{"compound": "Ca₃Y₂Si₃O₁₂", "space_group": "Ia3̄d", "method": "r2SCAN", "phonon contribution to the entropy (T = 50 K) [J/(mol K)]": 14, "phonon contribution to the entropy (T = 100 K) [J/(mol K)]": 70, "phonon contribution to the entropy (T = 200 K) [J/(mol K)]": 210, "phonon contribution to the entropy (T = 298 K) [J/(mol K)]": 336, "phonon contribution to the entropy (T = 600 K) [J/(mol K)]": 620, "phonon contribution to the entropy (T = 1000 K) [J/(mol K)]": 858}
{"compound": "FeNi₅As", "space_group": "P4/mmm", "method": "r2SCAN", "energy above the hull (EAH) [meV/atom]": 43, "cohesive energy of the solid [eV atom⁻¹]": 4.54, "N(E_F) [per eV per atom]": 0.31, "unenhanced Sommerfeld coefficient γ [mJ/(mol K²)]": 5.11, "density ρ [g/cm^3]": 8.48}